Simulation summary

Compound	Symmetry	System	Method	Onset of empty surface states below the bulk CB edge [eV]	Isotropic surface stress f (tensile positive) [N/m]
Nb3YS6	P63/mcm, no. 193	(0001) slab, terminated by half a layer of Y, with 3 S beneath	r²SCAN	0.53	-0.1